Computed values

OTeTh in P4/nmm | r2SCAN meta-GGA | O quadrupolar coupling constant CQ (absolute value): 0.101 MHz | highest O NQR frequency: 0.030 MHz | electric field gradient (EFG) Vzz at tellurium nuclei: -4.34 ×10²¹ V/m² | Te-site field-gradient asymmetry parameter: 0.00
Cs3KMn2Cl8 (cesium potassium manganese chloride) in P-3m1 | r2SCAN+U+rVV10 | Mn quadrupolar coupling constant CQ (absolute value): 28.5 MHz | highest Mn NQR frequency: 8.56 MHz
CaCrO8P2Sr in P-1 | r2SCAN+U | Ca quadrupolar coupling constant CQ (absolute value): 1.55 MHz | highest Ca NQR frequency: 0.329 MHz | electric field gradient (EFG) Vzz at chromium nuclei: -1.63 ×10²¹ V/m² | Cr-site field-gradient asymmetry parameter: 0.52 | Cr quadrupolar coupling constant CQ (absolute value): 5.92 MHz | highest Cr NQR frequency: 3.09 MHz
MgCuAs in P4/nmm | r2SCAN meta-GGA | Cu quadrupolar coupling constant CQ (absolute value): 3.54 MHz | highest Cu NQR frequency: 1.77 MHz | electric field gradient (EFG) Vzz at arsenic nuclei: 3.23 ×10²¹ V/m² | As-site field-gradient asymmetry parameter: 0.00 | As quadrupolar coupling constant CQ (absolute value): 24.3 MHz | highest As NQR frequency: 12.2 MHz
LaMgMnSi2 (lanthanum magnesium manganese silicide) in I-4m2 | r2SCAN meta-GGA | Mg quadrupolar coupling constant CQ (absolute value): 0.882 MHz | highest Mg NQR frequency: 0.264 MHz | electric field gradient (EFG) Vzz at manganese nuclei: -1.91 ×10²¹ V/m² | Mn-site field-gradient asymmetry parameter: 0.00 | Mn quadrupolar coupling constant CQ (absolute value): 15.2 MHz | highest Mn NQR frequency: 4.56 MHz
LaPdCd2 intermetallic in Cmcm | r2SCAN meta-GGA | Pd quadrupolar coupling constant CQ (absolute value): 254 MHz | highest Pd NQR frequency: 74.1 MHz | electric field gradient (EFG) Vzz at cadmium nuclei: -2.59 ×10²¹ V/m² | Cd-site field-gradient asymmetry parameter: 0.98
GdVO4 (gadolinium vanadium oxide) in I41/amd | r2SCAN meta-GGA | V quadrupolar coupling constant CQ (absolute value): 5.15 MHz | highest V NQR frequency: 1.10 MHz | electric field gradient (EFG) Vzz at oxygen nuclei: 1.95 ×10²¹ V/m² | O-site field-gradient asymmetry parameter: 0.72 | O quadrupolar coupling constant CQ (absolute value): 1.21 MHz | highest O NQR frequency: 0.334 MHz
Cl2CsF8Rb in I-4 | r2SCAN meta-GGA | Rb quadrupolar coupling constant CQ (absolute value): 3.30 MHz | highest Rb NQR frequency: 1.65 MHz
Rb2AuBrF8 in Immm | r2SCAN meta-GGA | Br quadrupolar coupling constant CQ (absolute value): 1185 MHz | highest Br NQR frequency: 592 MHz
Sr2FeRuO6 in Fm-3m | r2SCAN+U | O quadrupolar coupling constant CQ (absolute value): 5.10 MHz | highest O NQR frequency: 1.53 MHz
Ra2LaRuO6 (radium lanthanum ruthenium oxide) in Fm-3m | r2SCAN meta-GGA | Ru quadrupolar coupling constant CQ (absolute value): 0.317 MHz | highest Ru NQR frequency: 0.095 MHz | electric field gradient (EFG) Vzz at oxygen nuclei: 4.70 ×10²¹ V/m² | O-site field-gradient asymmetry parameter: 0.03 | O quadrupolar coupling constant CQ (absolute value): 2.91 MHz | highest O NQR frequency: 0.872 MHz
SrLaPd2P2 (strontium lanthanum palladium phosphide) in P-3m1 | r2SCAN meta-GGA | La quadrupolar coupling constant CQ (absolute value): 11.8 MHz | highest La NQR frequency: 2.53 MHz | electric field gradient (EFG) Vzz at phosphorus nuclei: -4.11 ×10²¹ V/m² | P-site field-gradient asymmetry parameter: 0.00
Ta2Ru3Ge (tantalum ruthenium germanide) in P4/mmm | r2SCAN meta-GGA | Ge quadrupolar coupling constant CQ (absolute value): 18.6 MHz | highest Ge NQR frequency: 3.10 MHz
BaPt2InGa in P4/nmm | r2SCAN meta-GGA | In quadrupolar coupling constant CQ (absolute value): 19.9 MHz | highest In NQR frequency: 3.32 MHz | electric field gradient (EFG) Vzz at gallium nuclei: -3.69 ×10²¹ V/m² | Ga-site field-gradient asymmetry parameter: 0.00 | Ga quadrupolar coupling constant CQ (absolute value): 15.2 MHz | highest Ga NQR frequency: 7.62 MHz
Sr2ZnGa3Ge4 (strontium zinc gallium germanide) in P-4m2 | r2SCAN meta-GGA | Zn quadrupolar coupling constant CQ (absolute value): 1.98 MHz | highest Zn NQR frequency: 0.593 MHz
As2NbSi2Ta in P4mm | r2SCAN meta-GGA | Nb quadrupolar coupling constant CQ (absolute value): 38.3 MHz | highest Nb NQR frequency: 6.38 MHz | electric field gradient (EFG) Vzz at silicon nuclei: -4.33 ×10²¹ V/m² | Si-site field-gradient asymmetry parameter: 0.08